Calculated properties

TiSi2(111) [Fddd] grown on hexagonal AlN(10-10) by r2SCAN+rVV10 (remark: this method failed a lab check: work of separation) => ideal work of separation 1.81 J m-2
hexagonal V2AlC(0001) grown on fluorite-type HgF2(111) by r2SCAN+rVV10 (remark: this method failed a lab check: work of separation) => ideal work of separation 4.46 J m-2
tetragonal BaSrTi2O6(100) [perovskite (110)] grown on orthorhombic Bi2SiO5(110) by r2SCAN+rVV10 => ideal work of separation 1.15 J m-2, shortest interatomic distance across the interface 2.10 Å, interfacial dipole 0.454 eV
Fm-3m Pd(100) on P-4m2 InGaP2(112) [zincblende (110)] by r2SCAN+rVV10 (remark: this method failed a lab check: work of separation) => ideal work of separation 3.11 J m-2